Cs2NaNbSe4 [I-42m]
functional: AM05
energy of formation: -1.2 eV per atom

Sr2CaSi6 [P6/mmm]
functional: r²SCAN
plasma frequency: 5.43 eV
rms Fermi velocity: 6.63 ×10⁵ m/s
resistivity times mean free path: 11.9 ×10⁻¹⁶ Ω m²
lowest plasma frequency: 3.12 eV
highest plasma frequency: 6.28 eV
resistivity times mean free path along best axis: 9.03 ×10⁻¹⁶ Ω m²